Simulation summary

* KLiWO4 (I-4): GW (G₀W₀@r2SCAN) theoretical bandgap 7.46 eV
* Sb2Te3 (P-3m1), sheet, 1 layer: HISS theoretical bandgap 1.24 eV; vs experimental value: bulk Sb2Te3 (R-3m): band gap 0.3 eV (300 K)
* Ca2AgMnCl8 (P2/m, no. 10): hybrid DFT (HSE06) theoretical bandgap 0.00 eV
* pyrochlore Y2Ti2O7: hybrid DFT (HSE06) theoretical bandgap 4.55 eV
* La6AuSi2 (Immm, no. 71): DFT (r2SCAN) theoretical bandgap 0.00 eV
* SrMg2Si2 (P21/m): DFT (r2SCAN) theoretical bandgap 0.00 eV
* Cs4TeHI (I4mm): DD-PBE0 theoretical bandgap 3.79 eV
* Ce3NbO4S3 (Pbam): DFT (r2SCAN) theoretical bandgap 0.38 eV
* KCaBr2Cl (Cmcm, no. 63): hybrid DFT (HSE06) theoretical bandgap 5.96 eV
* Y6SeO12 (R-3, no. 148): hybrid DFT (HSE06) theoretical bandgap 3.92 eV
* PrPtSb (P6_3mc, no. 186): hybrid DFT (HSE06) (remark: 4f levels left out) theoretical bandgap 0.00 eV
* Ga2AlTe3 (C2/m, no. 12): hybrid DFT (HSE06) theoretical bandgap 1.93 eV
* fcc Co: HISS theoretical bandgap 0.00 eV; vs experimental value: band gap 0 eV (A1, metallic, no gap)
* C10HgMn2O10 (P-1, no. 2), (010) plane strained biaxially by +4.5%: DFT (r2SCAN) theoretical bandgap 3.05 eV
* Li2MgPbSe3S (P1, no. 1): B3LYP theoretical bandgap 2.14 eV
* Na2MnGeCl6 (R3): hybrid DFT (HSE06) theoretical bandgap 4.26 eV
* Li3In(PO4)2 (C2/m, no. 12): hybrid DFT (HSE06) theoretical bandgap 5.59 eV
* CdFe2I6Cl2 (P-3, no. 147): hybrid DFT (HSE06) theoretical bandgap 2.09 eV
* YTiTaO6 (P2_1/c, no. 14): hybrid DFT (HSE06) theoretical bandgap 5.19 eV
* Sc2Mn3Fe (P6_3/mmc, no. 194): DFT-PBEsol theoretical bandgap 0.00 eV
* C4H5N3O5 (P-1, no. 2), -3.6% biaxial (001) strain at constant perpendicular cell length: DSH theoretical bandgap 5.20 eV
* YAgS2 (Pnma): hybrid DFT (HSE06) theoretical bandgap 3.16 eV
* Ni2PaTeO8 (Cmmm, no. 65): hybrid DFT (HSE06) theoretical bandgap 0.00 eV
* Ga4AsP3 (P-43m, no. 215): DFT (r2SCAN) theoretical bandgap 1.57 eV; vs experimental value: GaP0.75As0.25 (alloy, F-43m): band gap 2.12 eV (300 K, indirect, single-crystal epitaxial film, optical measurement)